Calculated properties

Within HSE06, interstitial O (O_{i}) in amorphous LaO (atomic ratio La:O = 40:60) (site-averaged) (remark: this method failed its lab check; a learned potential made the glass) is found to have a (1+/0) thermodynamic transition level above the valence band edge of 0.90 eV, a (1+/0) thermodynamic transition level below the conduction band edge of 3.83 eV, a (0/1−) thermodynamic transition level above the valence band edge of 2.03 eV, a (0/1−) thermodynamic transition level below the conduction band edge of 2.70 eV, a (1−/2−) thermodynamic transition level above the valence band edge of 1.13 eV and a (1−/2−) thermodynamic transition level below the conduction band edge of 3.60 eV.

In5Ag3Ba2 (#115) was studied in r2SCAN, where its free-carrier plasma frequency equals 4.16 eV, its rms electron group velocity at E_F equals 6.29 ×10⁵ m/s, its electrical resistivity times electron MFP equals 19.1 ×10⁻¹⁶ Ω m², its minimum unscreened plasma frequency equals 2.56 eV, its Drude plasma energy (maximum over directions) equals 4.77 eV and its ρλ product along the best axis equals 14.6 ×10⁻¹⁶ Ω m².

Within r²SCAN+rVV10 with HSE06 band edges, Pcca BiGaO3(100) on Cmc21 Si2N2O(110) is found to have a valence band lineup (BiGaO3 measured from Si2N2O) of 0.517 eV and a conduction band lineup (BiGaO3 measured from Si2N2O) of -3.19 eV.

PrNaP2S6 (#14) was studied in r2SCAN, where its shear modulus G equals 14 GPa and its elastic modulus (E) equals 36 GPa.

Within r²SCAN+rVV10 with HSE06 band edges, Ag(111) on LiCl(001) is found to have an electron injection barrier of 3.77 eV.

Within r²SCAN+rVV10 shifted to the HSE06 gap, MgLaRbCl6 (#163) is found to have a n_⊥c (λ = 589 nm) of 1.65 and a refractive index along the c axis at 589 nm of 1.62.

Within r2SCAN, TiMnRhIr (F-43m) is found to have a spontaneous magnetization of 1.00 T and a spin polarization ratio at the Fermi level of 37 %.

Within r²SCAN+rVV10 and r²SCAN, BaZnSnS4 (Fdd2) is found to have a position of the strongest Raman peak of 345 cm⁻¹, a percent area of the most intense Raman band of 15, a Raman scattering efficiency of the most intense mode of 520 ×10⁻⁹ per cm per sr, a summed Raman efficiency ΣS_i (all peaks) of 3500 ×10⁻⁹ per cm per sr and an average electronic dielectric constant of 4.92.

Al6Au2Pt (#71) was studied in r2SCAN, where its plasma energy (minimum over polarisation directions) equals 7.40 eV, its ratio of the second-largest to the largest principal plasma energy equals 0.98, its solar absorptance of a flat surface equals 23 %, its visible light transmittance of a film 10 nm thick equals 70 %, its LSPR quality factor −ε′/ε″ (λ = 633 nm) equals 4.09 and its optical reflectivity at a wavelength of 633 nm equals 88 %.

LaNaSe2 (#166) was studied in r²SCAN+rVV10, where its vib. free energy (50 K) equals 22 meV atom⁻¹, its vib. free energy (100 K) equals 17 meV atom⁻¹, its vib. free energy (200 K) equals -8 meV atom⁻¹, its vib. free energy (298 K) equals -44 meV atom⁻¹, its vib. free energy (600 K) equals -199 meV atom⁻¹ and its vib. free energy (1000 K) equals -464 meV atom⁻¹.

Al3GaO6 (#2) (temp. 300 K) was studied in r2SCAN, where its lattice thermal conductivity (k_L) equals 22 W m-1 K-1, its κ_lat without phonon-isotope scattering equals 22 W m-1 K-1, its κ_lat (grain size 100 nm) equals 11 W m-1 K-1, its lattice component of thermal diffusivity equals 7.8 mm²/s, its heat capacity at constant volume (C_v) equals 2.84 MJ/(m³ K) and its heat-capacity-weighted anharmonic phonon linewidth as a percentage of frequency equals 0.82.

MoSc2Ge2 (#127) (spin-paired calculation) was studied in r2SCAN, where its average volume per atom equals 18 Å3/atom.

AlRuVTi (#216) was studied in r2SCAN, where its free-carrier plasma frequency equals 3.55 eV, its rms electron group velocity at E_F equals 3.03 ×10⁵ m/s, its electrical resistivity times electron MFP equals 12.1 ×10⁻¹⁶ Ω m² and its transport spin polarization equals 37 %.

C3H6Cl4CuN2O (#14) was studied in r²SCAN+rVV10, where its Cu 3d orbital occupancy per atom equals 9.3, its centre of gravity of the occupied Cu 3d states with respect to the top of the valence band equals -2.17 eV, its C 2p orbital occupancy per atom equals 2.5, its centre of gravity of the occupied C 2p states with respect to the top of the valence band equals -5.80 eV, its O 2p orbital occupancy per atom equals 5.0 and its centre of gravity of the occupied O 2p states with respect to the top of the valence band equals -5.91 eV.

Within r²SCAN+rVV10, Sn3BaS6 (#11) is found to have a √⟨u_a²⟩ of Ba at 298 K of 0.112 Å, a root-mean-square displacement of barium atoms along b at 298 K of 0.089 Å, an rms displacement of Ba along c at 298 K of 0.113 Å, a √⟨u_a²⟩ of Sn at 298 K of 0.118 Å, a root-mean-square displacement of tin atoms along b at 298 K of 0.108 Å and an rms displacement of Sn along c at 298 K of 0.116 Å.

Within r²SCAN+rVV10, CH6Cl5Hg2N3 (C2221) is found to have a H 1s orbital occupancy per atom of 0.5, a centre of gravity of the occupied H 1s states with respect to the top of the valence band of -7.29 eV, a Cl 3p orbital occupancy per atom of 5.6 and a centre of gravity of the occupied Cl 3p states with respect to the top of the valence band of -1.66 eV.

RhNi2Se2 (#2) was studied in r2SCAN, where its lightness (L*) equals 82, its colour parameter a* equals 0.00, its b* (CIELAB color) equals 4 and its C* equals 4.

AlNb3C (#63) was studied in r2SCAN, where its formation enthalpy equals -0.5 eV/atom.

IrOsSc2 (#225) was studied in r2SCAN, where its average volume per atom equals 16 Å3/atom.

Within r2SCAN, Sn4InLa3 (#42) is found to have a shear modulus G of 37.2 GPa, an elastic modulus (E) of 91.4 GPa, a Poisson's ratio of 0.23, a crystallographic density D_x of 7.04 g cm⁻³, a K of 56.2 GPa and a Ranganathan–Ostoja-Starzewski anisotropy index of 0.13.

K6Na2MnW6O24·12H2O (#166) was studied in r²SCAN with spin–orbit coupling, where its orbital moment of Mn for c-axis magnetisation equals -0.025 μ_B and its orbital moment of Mn for a-axis magnetisation equals -0.022 μ_B.

CoMnSrP2 (#119) was studied in r2SCAN, where its elastic tensor component C11 equals 154 GPa, its elastic tensor component C12 equals 22.8 GPa, its elastic tensor component C13 equals 38.1 GPa, its elastic tensor component C33 equals 93.2 GPa, its elastic tensor component C44 equals 35.5 GPa and its elastic tensor component C66 equals 62.3 GPa.

Within r2SCAN, InSbO3 (#160) (at 1.5 GPa) is found to have an average volume per atom of 15 Å3/atom.

Within r2SCAN, InY3N (#63) (remark: the magnetic order is undecided) is found to have a net spin moment of 0.0 Bohr magnetons per atom.

Within r2SCAN, TlSc3 (#221) is found to have a shear modulus G of 42 GPa and an elastic modulus (E) of 105 GPa.

Within r2SCAN, Al7AgCa2 (#99) is found to have a free-carrier plasma energy without interband screening of 4.19 eV, a minimum Drude plasma frequency over polarization directions of 1.30 eV, a lowest bulk plasmon energy of 13.08 eV, a solar absorptance at zero transmittance of 39 %, a fraction of daylight transmitted by a 10-nm-thick film of 14 % and an energy width ΔE of the hyperbolic window of 0.19 eV.

AgSnSb (Pbca) was studied in PBEsol, where its crystallographic density D_x equals 7.877 g cm⁻³, its average nearest-neighbor distance ⟨d_NN⟩ equals 2.804 Å, its unit cell dimension a equals 7.241 Å, its b-axis lattice constant equals 7.440 Å, its c-axis lattice parameter equals 10.90 Å and its Ag–neighbour distance averaged over the 6 closest atoms equals 2.894 Å.

Within r2SCAN, Bi2Pd4Zr3Sb2 (#121) is found to have a shear modulus G of 42.4 GPa, an elastic modulus (E) of 112 GPa, a Poisson's ratio of 0.32, a crystallographic density D_x of 8.69 g cm⁻³, a K of 105 GPa and a Ranganathan–Ostoja-Starzewski anisotropy index of 0.15.

Within r²SCAN+rVV10, BiNa2K (#225) is found to have an energy above the convex hull of 0.0 meV atom⁻¹, an atomisation energy per atom of 1.96 eV/atom, a crystallographic density D_x of 4.10 g cm⁻³ and a formation enthalpy with spin-orbit coupling of -0.512 eV/atom.

Within PBEsol, NiPtZr2 (#38) is found to have a formation enthalpy of -0.8 eV/atom.

Ni replacing Al (NiAl) in amorphous AlNO (atomic ratio Al:N:O = 42.9:14.3:42.9) was studied in HSE06 (remark: this method failed its lab check in oxides; a learned potential made the glass), where its σ of ε(0/-1) − E_VBM over sites equals 0.59 eV.

tetragonal CuInSe2(101) covered by cuprite Cu2O(110), coincidence cell 2 was studied in r²SCAN+rVV10, where its work of interfacial separation equals 0.807 J/m^2, its minimum interfacial distance equals 2.32 Å and its dipole-induced potential shift at the interface equals -0.333 eV.